DFT results

crystal	symmetry	system	method	remark	result
ErAs	Fm-3m	holes	hybrid DFT (HSE06)	-	Seebeck coefficient S at T = 600 K and doping concentration 1e+18 cm⁻³ -10 μV K⁻¹; Seebeck coefficient S at T = 600 K and doping concentration 1e+19 cm⁻³ -10 μV K⁻¹; Seebeck coefficient S at T = 600 K and doping concentration 1e+20 cm⁻³ -8 μV K⁻¹; Seebeck coefficient S at T = 600 K and doping concentration 1e+21 cm⁻³ 24 μV K⁻¹
Cu2ZnSiS4	Pmn21	electrons	HSE06 + SOC	-	Seebeck coefficient S at T = 600 K and doping concentration 1e+18 cm⁻³ -431 μV K⁻¹; Seebeck coefficient S at T = 600 K and doping concentration 1e+19 cm⁻³ -244 μV K⁻¹; Seebeck coefficient S at T = 600 K and doping concentration 1e+20 cm⁻³ -129 μV K⁻¹; Seebeck coefficient S at T = 600 K and doping concentration 1e+21 cm⁻³ -81 μV K⁻¹
CaSeO$_{4}$·2H$_{2}$O	C2/c, No. 15	electrons as charge carriers	HSE06 + SOC	-	Seebeck coefficient S at T = 600 K and doping concentration 1e+18 cm⁻³ -518 μV K⁻¹; Seebeck coefficient S at T = 600 K and doping concentration 1e+19 cm⁻³ -321 μV K⁻¹; Seebeck coefficient S at T = 600 K and doping concentration 1e+20 cm⁻³ -143 μV K⁻¹; Seebeck coefficient S at T = 600 K and doping concentration 1e+21 cm⁻³ -36 μV K⁻¹
RbOH	Cmc2$_{1}$, No. 36	electrons as charge carriers	HSE06 + SOC	-	Seebeck coefficient S at T = 600 K and doping concentration 1e+18 cm⁻³ -468 μV K⁻¹; Seebeck coefficient S at T = 600 K and doping concentration 1e+19 cm⁻³ -273 μV K⁻¹; Seebeck coefficient S at T = 600 K and doping concentration 1e+20 cm⁻³ -106 μV K⁻¹
Mg$_{2}$Sn$_{2}$As$_{3}$P	C2, No. 5	electrons as charge carriers	r²SCAN + SOC	-	Seebeck coefficient S at T = 600 K and doping concentration 1e+18 cm⁻³ -318 μV K⁻¹; Seebeck coefficient S at T = 600 K and doping concentration 1e+19 cm⁻³ -148 μV K⁻¹; Seebeck coefficient S at T = 600 K and doping concentration 1e+20 cm⁻³ -110 μV K⁻¹
RbCdZrF$_{7}$	Cmcm, No. 63	electrons as charge carriers	r²SCAN + SOC	-	Seebeck coefficient S at T = 600 K and doping concentration 1e+18 cm⁻³ -523 μV K⁻¹; Seebeck coefficient S at T = 600 K and doping concentration 1e+19 cm⁻³ -326 μV K⁻¹; Seebeck coefficient S at T = 600 K and doping concentration 1e+20 cm⁻³ -146 μV K⁻¹
Ba3Ge2B6O16	P-1	holes	r²SCAN + SOC	The holes are so heavy that they may hop rather than move in bands, which the calculation assumes	Seebeck coefficient S at T = 600 K and doping concentration 1e+18 cm⁻³ 776 μV K⁻¹; Seebeck coefficient S at T = 600 K and doping concentration 1e+19 cm⁻³ 577 μV K⁻¹; Seebeck coefficient S at T = 600 K and doping concentration 1e+20 cm⁻³ 379 μV K⁻¹; Seebeck coefficient S at T = 600 K and doping concentration 1e+21 cm⁻³ 179 μV K⁻¹
TeF$_{4}$	P2$_{1}$2$_{1}$2$_{1}$, No. 19	valence-band holes	HSE06 + SOC	-	Seebeck coefficient S at T = 600 K and doping concentration 1e+18 cm⁻³ 732 μV K⁻¹; Seebeck coefficient S at T = 600 K and doping concentration 1e+19 cm⁻³ 534 μV K⁻¹; Seebeck coefficient S at T = 600 K and doping concentration 1e+20 cm⁻³ 337 μV K⁻¹; Seebeck coefficient S at T = 600 K and doping concentration 1e+21 cm⁻³ 152 μV K⁻¹
BaZnSn	P63/mmc	holes	r²SCAN + SOC	The undoped crystal's own electrons and holes change the coefficient by 10 μV/K or more up to 10²⁰ per cm³ at 300 K, up to 10²⁰ at 600 K and up to 10²¹ at 900 K, and the second set's often at heavier doping and lower temperature too. Those values, of which some even have their sign reversed, hang on the overlap, and on giving electrons and holes the same relaxation time. r2SCAN can close a real gap	Seebeck coefficient S at T = 600 K and doping concentration 1e+19 cm⁻³ -9 μV K⁻¹; Seebeck coefficient S at T = 600 K and doping concentration 1e+20 cm⁻³ -6 μV K⁻¹; Seebeck coefficient S at T = 600 K and doping concentration 1e+21 cm⁻³ 28 μV K⁻¹
Ru2B3	P63/mmc	electrons	r²SCAN + SOC	The undoped crystal's own electrons and holes change the coefficient by 10 μV/K or more up to 10²¹ per cm³ at 300 K, up to 10²¹ at 600 K and up to 10²¹ at 900 K, and the second set's often at heavier doping and lower temperature too. Those values, of which some even have their sign reversed, hang on the overlap, and on giving electrons and holes the same relaxation time. r2SCAN can close a real gap	Seebeck coefficient S at T = 600 K and doping concentration 1e+21 cm⁻³ 3 μV K⁻¹
NaLi3Si6	Pnma	holes	r²SCAN + SOC	The undoped crystal's own electrons and holes change the coefficient by 10 μV/K or more up to 10¹⁸ per cm³ at 300 K, up to 10¹⁹ at 600 K and up to 10²⁰ at 900 K, and the second set's often at heavier doping and lower temperature too. Those values hang on the gap, and on giving electrons and holes the same relaxation time. r2SCAN usually makes a gap too narrow. HSE06 gives these bands a gap of 0.47 eV	Seebeck coefficient S at T = 600 K and doping concentration 1e+18 cm⁻³ 46 μV K⁻¹; Seebeck coefficient S at T = 600 K and doping concentration 1e+19 cm⁻³ 186 μV K⁻¹; Seebeck coefficient S at T = 600 K and doping concentration 1e+20 cm⁻³ 138 μV K⁻¹; Seebeck coefficient S at T = 600 K and doping concentration 1e+21 cm⁻³ 36 μV K⁻¹
Mg$_{3}$ZnTe$_{4}$	P$\bar{4}$3m, No. 215	valence-band holes	r²SCAN + SOC	-	Seebeck coefficient S at T = 600 K and doping concentration 1e+18 cm⁻³ 626 μV K⁻¹; Seebeck coefficient S at T = 600 K and doping concentration 1e+19 cm⁻³ 428 μV K⁻¹; Seebeck coefficient S at T = 600 K and doping concentration 1e+20 cm⁻³ 237 μV K⁻¹; Seebeck coefficient S at T = 600 K and doping concentration 1e+21 cm⁻³ 90 μV K⁻¹
CaIr$_{2}$P$_{2}$	P3$_{2}$21, No. 154	valence-band holes	HSE06 + SOC	-	Seebeck coefficient S at T = 600 K and doping concentration 1e+18 cm⁻³ 203 μV K⁻¹; Seebeck coefficient S at T = 600 K and doping concentration 1e+19 cm⁻³ 485 μV K⁻¹; Seebeck coefficient S at T = 600 K and doping concentration 1e+20 cm⁻³ 308 μV K⁻¹; Seebeck coefficient S at T = 600 K and doping concentration 1e+21 cm⁻³ 126 μV K⁻¹
Tb2O2S	P-3m1	holes	hybrid DFT (HSE06)	-	Seebeck coefficient S at T = 600 K and doping concentration 1e+18 cm⁻³ 688 μV K⁻¹; Seebeck coefficient S at T = 600 K and doping concentration 1e+19 cm⁻³ 490 μV K⁻¹; Seebeck coefficient S at T = 600 K and doping concentration 1e+20 cm⁻³ 293 μV K⁻¹; Seebeck coefficient S at T = 600 K and doping concentration 1e+21 cm⁻³ 108 μV K⁻¹
Zn$_{4}$V$_{2}$O$_{9}$	P2$_{1}$, No. 4	valence-band holes	hybrid DFT (HSE06)	-	Seebeck coefficient S at T = 600 K and doping concentration 1e+18 cm⁻³ 736 μV K⁻¹; Seebeck coefficient S at T = 600 K and doping concentration 1e+19 cm⁻³ 538 μV K⁻¹; Seebeck coefficient S at T = 600 K and doping concentration 1e+20 cm⁻³ 340 μV K⁻¹; Seebeck coefficient S at T = 600 K and doping concentration 1e+21 cm⁻³ 140 μV K⁻¹
AgInGeSe$_{4}$	I$\bar{4}$, No. 82	valence-band holes	HSE06 + SOC	-	Seebeck coefficient S at T = 600 K and doping concentration 1e+18 cm⁻³ 672 μV K⁻¹; Seebeck coefficient S at T = 600 K and doping concentration 1e+19 cm⁻³ 476 μV K⁻¹; Seebeck coefficient S at T = 600 K and doping concentration 1e+20 cm⁻³ 300 μV K⁻¹; Seebeck coefficient S at T = 600 K and doping concentration 1e+21 cm⁻³ 157 μV K⁻¹
K$_{3}$B$_{6}$O$_{10}$Cl	R3m, No. 160	valence-band holes	r²SCAN + SOC	The holes are so heavy that they may hop rather than move in bands, which the calculation assumes	Seebeck coefficient S at T = 600 K and doping concentration 1e+18 cm⁻³ 858 μV K⁻¹; Seebeck coefficient S at T = 600 K and doping concentration 1e+19 cm⁻³ 660 μV K⁻¹; Seebeck coefficient S at T = 600 K and doping concentration 1e+20 cm⁻³ 462 μV K⁻¹; Seebeck coefficient S at T = 600 K and doping concentration 1e+21 cm⁻³ 266 μV K⁻¹
Ba$_{3}$CaPdO$_{6}$	R$\bar{3}$c, No. 167	valence-band holes	r²SCAN + SOC	-	Seebeck coefficient S at T = 600 K and doping concentration 1e+18 cm⁻³ 713 μV K⁻¹; Seebeck coefficient S at T = 600 K and doping concentration 1e+19 cm⁻³ 515 μV K⁻¹; Seebeck coefficient S at T = 600 K and doping concentration 1e+20 cm⁻³ 319 μV K⁻¹; Seebeck coefficient S at T = 600 K and doping concentration 1e+21 cm⁻³ 141 μV K⁻¹
AgAuTeSe$_{3}$	P2$_{1}$/m, No. 11	electrons as charge carriers	HSE06 + SOC	-	Seebeck coefficient S at T = 600 K and doping concentration 1e+18 cm⁻³ -108 μV K⁻¹; Seebeck coefficient S at T = 600 K and doping concentration 1e+19 cm⁻³ -276 μV K⁻¹; Seebeck coefficient S at T = 600 K and doping concentration 1e+20 cm⁻³ -150 μV K⁻¹; Seebeck coefficient S at T = 600 K and doping concentration 1e+21 cm⁻³ -68 μV K⁻¹
Cs$_{2}$KSmCl$_{6}$	Fm$\bar{3}$m, No. 225	valence-band holes	hybrid DFT (HSE06)	-	Seebeck coefficient S at T = 600 K and doping concentration 1e+18 cm⁻³ 801 μV K⁻¹; Seebeck coefficient S at T = 600 K and doping concentration 1e+19 cm⁻³ 602 μV K⁻¹; Seebeck coefficient S at T = 600 K and doping concentration 1e+20 cm⁻³ 404 μV K⁻¹; Seebeck coefficient S at T = 600 K and doping concentration 1e+21 cm⁻³ 204 μV K⁻¹
Rb$_{2}$Se$_{3}$	Cmc2$_{1}$, No. 36	valence-band holes	r²SCAN + SOC	The undoped crystal's own electrons and holes change the coefficient by 10 μV/K or more up to 10¹⁹ per cm³ at 900 K, and the second set's often at heavier doping and lower temperature too. Those values, of which some even have their sign reversed, hang on the gap, and on giving electrons and holes the same relaxation time. r2SCAN usually makes a gap too narrow. HSE06 gives these bands a gap of 1.55 eV	Seebeck coefficient S at T = 600 K and doping concentration 1e+18 cm⁻³ 720 μV K⁻¹; Seebeck coefficient S at T = 600 K and doping concentration 1e+19 cm⁻³ 526 μV K⁻¹; Seebeck coefficient S at T = 600 K and doping concentration 1e+20 cm⁻³ 329 μV K⁻¹; Seebeck coefficient S at T = 600 K and doping concentration 1e+21 cm⁻³ 137 μV K⁻¹
In$_{2}$TeSe$_{2}$	I4$_{1}$md, No. 109	electrons as charge carriers	r²SCAN + SOC	-	Seebeck coefficient S at T = 600 K and doping concentration 1e+18 cm⁻³ -384 μV K⁻¹; Seebeck coefficient S at T = 600 K and doping concentration 1e+19 cm⁻³ -198 μV K⁻¹; Seebeck coefficient S at T = 600 K and doping concentration 1e+20 cm⁻³ -85 μV K⁻¹
LaCuMgSe$_{3}$	P2$_{1}$/m, No. 11	electrons as charge carriers	r²SCAN + SOC	The undoped crystal's own electrons and holes change the coefficient by 10 μV/K or more up to 10¹⁸ per cm³ at 900 K, and the second set's often at heavier doping and lower temperature too. Those values hang on the gap, and on giving electrons and holes the same relaxation time. r2SCAN usually makes a gap too narrow. HSE06 gives these bands a gap of 1.49 eV	Seebeck coefficient S at T = 600 K and doping concentration 1e+18 cm⁻³ -515 μV K⁻¹; Seebeck coefficient S at T = 600 K and doping concentration 1e+19 cm⁻³ -319 μV K⁻¹; Seebeck coefficient S at T = 600 K and doping concentration 1e+20 cm⁻³ -141 μV K⁻¹; Seebeck coefficient S at T = 600 K and doping concentration 1e+21 cm⁻³ -50 μV K⁻¹
Bi$_{2}$B$_{8}$O$_{15}$	P$\bar{1}$, No. 2	electrons as charge carriers	r²SCAN + SOC	The electrons are so heavy that they may hop rather than move in bands, which the calculation assumes	Seebeck coefficient S at T = 600 K and doping concentration 1e+18 cm⁻³ -749 μV K⁻¹; Seebeck coefficient S at T = 600 K and doping concentration 1e+19 cm⁻³ -551 μV K⁻¹; Seebeck coefficient S at T = 600 K and doping concentration 1e+20 cm⁻³ -352 μV K⁻¹; Seebeck coefficient S at T = 600 K and doping concentration 1e+21 cm⁻³ -152 μV K⁻¹